Calculated properties

[r2SCAN] HfPtGa5 [P4/mmm]: bulk modulus = 116 GPa